Simulation summary

La2Zn2Sn [Cmmm]; DFT-r2SCAN; density of states at the Fermi energy including spin-orbit interaction 0.71 per eV per atom